- monoclinic Zr8Fe2Rh (C2/m, no. 12): DFT (r2SCAN) ΔE_hull 113 meV per atom, cohesive energy 5.58 eV atom⁻¹, DOS at E_F 0.69 per eV per atom, bare Sommerfeld coefficient 17.9 mJ/(mol K²), theoretical density 7.19 g/cm3